DFT results

r2SCAN meta-GGA gives BP in Fm-3m an electronic DOS in a window of about ±0.2 eV centered on the Fermi energy of 0.350 states/eV per atom, a mean carrier speed at the Fermi energy of 11.70 10⁵ m/s and a ΔE relative to the ZB phase of 1222 meV per atom. Experiment gives unstrained CdTe (zincblende, F-43m) a band gap of 1.56 eV (300 K). PBEsol+D3(BJ) gives zinc-blende CdTe in F-43m (+3% uniaxial strain along [001], other dimensions held) a calculated VBM–CBM gap of 0.55 eV. r2SCAN meta-GGA gives TiVAs2 in P-3m1 (no spin) a mass density of 6.22 g/cm^3, an atomization energy per atom of 4.52 eV/atom and a total DOS at the Fermi energy of 0.823 per eV per atom. DFT-LDA gives Zr2TaC2N in P3m1 a volume of 11.7 Å³ per atom. r2SCAN meta-GGA predicts that PdNiLiSi in F-43m has a mass density of 7.13 g/cm^3, an E_compound − E_competing phases of 43 meV per atom, an atomization energy per atom of 4.29 eV/atom and a total DOS at the Fermi energy of 0.47 per eV per atom. r2SCAN meta-GGA predicts that Tl4Ba in C2/m has a planar-surface α_s of 33 %, a negative of the ratio of the real to the imaginary part of the permittivity at 555 nm of 0.40, a reflectivity at 555 nm of 65 %, a daylight transmittance at a film thickness of 10 nm of 19 % and a variation of reflectance R with polarisation at 555 nm of 6 points. GGA-PBEsol gives CdMgTe2 in R3m a volume of 33.8 Å³ per atom. r2SCAN+rVV10 gives Tl2C15F2 in Pm a total magnetic moment per atom of 0.00 μ_B/atom. HSE06@PBE gives BaBr2 in Fm-3m (cell parameters taken from BaCl2) a calculated VBM–CBM gap of 5.83 eV. r2SCAN+rVV10 predicts that W4RbS8 in P-1 has a volume of 23.4 Å³ per atom. Experimentally, LaP (Fm-3m) has a density of 5.22 g/cm³. HSE06 hybrid DFT predicts that rock-salt LaP in Fm-3m has a calculated direct band gap of 0.50 eV, a mass density of 5.09 g/cm^3 and an E_compound − E_competing phases of -221 meV per atom. r2SCAN meta-GGA predicts that LiTeF5 in I4 has a volume of 15.7 Å³ per atom. PBE+D3(BJ) predicts that AlBAs2 in P-4m2 (-1% (001) biaxial strain) has a hole effective mass (harmonic mean over directions) of 0.225 m0, a ΔE vs. the undeformed cell of 1.942 meV per atom and a mean biaxial stress (tension positive) of -1.754 GPa. DD-r2SCANH with spin-orbit coupling predicts that RbAgCl2 in R-3m has a calculated VBM–CBM gap of 7.39 eV. Experimentally, HfO2 (phase not stated) has a surface electron affinity of 2.5 eV. DFT-LDA predicts that the (001) face of monoclinic HfO2 (10.3 Å thin film) has a surface EA of 3.77 eV. HSEsol gives CdTlBr3 in Pm-3m a calculated direct band gap of 2.72 eV, a calculated band gap with SOC of 1.79 eV, a mass density of 5.88 g/cm^3 and an E_compound − E_competing phases of 89 meV per atom.